formula	symmetry	system	functional	remark	result
Mg3FePt12	P4/mmm	-	r2SCAN	-	largest local spin moment inside an integration sphere 3.55 Bohr magnetons
La2AlSb4 (lanthanum aluminum antimonide)	P-4m2, no. 115	-	r²SCAN+rVV10	-	average volume per atom 29.3 Å3/atom
Bi2BrO4Pr	P4/mmm, no. 123	-	r2SCAN	4f levels left out	E_hull 0.0 meV/atom; ρ_calc 7.94 g cm⁻³; formation enthalpy with spin-orbit coupling -1.997 eV per atom
NaPdSnO4 (sodium palladium tin oxide)	Imma, no. 74	-	r²SCAN shifted to the HSE06 gap	-	long-wavelength refractive index 2.20; optical dielectric constant 4.86; refractive index at 589 nm 2.48; long-wavelength birefringence 0.126; birefringence (λ = 589 nm) 0.273; direct absorption onset at α = 1 μm⁻¹ 2.29 eV
HfCoB4 (hafnium cobalt boride)	Pbam, no. 55	-	r2SCAN	-	average interband dielectric loss factor ε″ over the 800–2500 nm band 37
4H-SiC	P63mc	Ge on Si's site next to Si on C's site	r2SCAN	Ge_Si–Si_C(+1) can rearrange into a lower defect; Ge_Si–Si_C(0) can rearrange into a lower defect	donor level (+/0) above E_v 0.05 eV
P63/mmc C(0001) on R3m InGaZnO4(11-20)	-	-	r²SCAN+rVV10 with HSE06 band edges	this method failed a lab check: a barrier's change between two metals on one substrate	Φ_Bn 0.79 eV; Φ_Bp 2.20 eV
Ga5N2P3	R3m, no. 160	-	r²SCAN+D3(BJ)	-	average volume per atom 16.3 Å3/atom
BaLaCuTe3 (barium lanthanum copper telluride)	P21/m, no. 11	-	r²SCAN+rVV10	-	vibrational free energy at 50 K 16 meV/atom; vibrational free energy at 100 K 7 meV/atom; vibrational free energy at 200 K -25 meV/atom; vibrational free energy at 298 K -68 meV/atom; vibrational free energy at 600 K -247 meV/atom; vibrational free energy at 1000 K -544 meV/atom
ordered Si0.5Ge0.5	P3m1, no. 156	+4.5% biaxial strain in (0001), no Poisson relaxation	GFN1-xTB (tight binding)	-	strain energy per atom 44.80 meV/atom; average in-plane stress (tensile positive) 5.842 GPa
BaHfN2	P4/nmm	self-trapped electron	r2SCAN	no self-trapped carrier was found	E_ST 0.00 eV
InPS3	Cmc21, no. 36	-	rVV10	-	wavenumber of the lowest-lying optical phonon at the Brillouin zone centre (negative if imaginary) -153.9 1/cm
antifluorite Mg2Sn	Fm-3m, no. 225	(111) face	r2SCAN	-	surface energy σ 0.51 J/m2
Ti3Te5 (titanium telluride)	P-1, no. 2	(01-1) face, outermost layer half a plane of Ti, subsurface 5 Te, Ti and 3 Ti	r²SCAN+rVV10	-	Δz of surface Ti (positive away from the slab center) -0.41 Å
Au3InTiTe4 (gold indium titanium telluride)	P-43m, no. 215	-	r²SCAN and r²SCAN+rVV10	-	maximum Pockels coefficient r_max 1.08 pm/V; maximum electro-optic figure of merit n³r 48.9 pm/V; highest n³r normalized by the relative permittivity in the field direction 3.17 pm/V; refractive index 3.569
Co3Pt intermetallic	Pmma, no. 51	-	r2SCAN	-	ρ_calc 12.65 g cm⁻³; energy relative to competing phases 64 meV/atom; cohesive energy E_c 5.02 eV per atom; density of states at the Fermi level 0.70 per eV per atom
MnPt5 intermetallic	Cmmm, no. 65	-	PBEsol	-	wavenumber of the lowest-lying optical phonon at the Brillouin zone centre (negative if imaginary) 98.37 1/cm
Mg2Te3O8	C2/c	-	r2SCAN	-	ρ_calc 4.89 g cm⁻³; energy relative to competing phases -27 meV/atom; cohesive energy E_c 4.28 eV per atom
LaPtSn intermetallic	P-62m, no. 189	-	r2SCAN	-	interband contribution to ε_2 at 3 eV 16; interband contribution to ε_2 at 5 eV 9.5
CaAuGe (calcium gold germanide)	Pnma, no. 62	-	r2SCAN	-	shear modulus 41.9 GPa; Young's modulus 106 GPa; Poisson's ratio (μ) 0.26; ρ_calc 8.16 g cm⁻³; bulk modulus 72.1 GPa; A^U 0.30
HfO2-Al2O3-La2O3-TiO2 glass (molar ratio 43.4:16.4:15.1:25)	-	-	r²SCAN+rVV10	a learned potential made the glass; this method failed its lab check; its conductivities tend to be low	vibrational thermal conductivity at 100 K in the Allen–Feldman model 0.376 W m⁻¹ K⁻¹; vibrational thermal conductivity at 150 K in the Allen–Feldman model 0.531 W m⁻¹ K⁻¹; vibrational thermal conductivity at 200 K in the Allen–Feldman model 0.649 W m⁻¹ K⁻¹; vibrational thermal conductivity at 250 K in the Allen–Feldman model 0.736 W m⁻¹ K⁻¹; vibrational thermal conductivity at 400 K in the Allen–Feldman model 0.879 W m⁻¹ K⁻¹; vibrational thermal conductivity at 500 K in the Allen–Feldman model 0.925 W m⁻¹ K⁻¹
La3O3Sb	C2/m, no. 12	-	r²SCAN shifted to the HSE06 gap	-	direct absorption onset at α = 10 μm⁻¹ 1.80 eV; ideal solar cell efficiency η (thickness L = 0.5 μm, direct absorption) 27.7 %
In2Li2S6Si	Cc, no. 9	-	r2SCAN	-	density of states effective mass for electrons 0.43 m_0; N_c at 300 K 7.1e+18 cm⁻³; energy separation to the next conduction band 0.43 eV; m_h 1.5 m_0; hole density-of-states effective mass 1.7 m_0; N_v at 300 K 5.7e+19 cm⁻³
r-BS	-	Cl substituting for S	r²SCAN+rVV10 with HSE06 band edges	-	E_ZPL (hole capture, initial charge 0) 1.56 eV; E_rel (h⁺ capture at q = 0) 0.37 eV; avg. phonon energy (h⁺ capture at q = 0) 49 meV; Huang–Rhys factor (lower bound) for hole capture in the 0 charge state 7.6; ΔE_b (classical, nonradiative hole capture, q = 0) 0.95 eV; free-to-bound emission peak (radiative hole capture, initial q = 0) 1.19 eV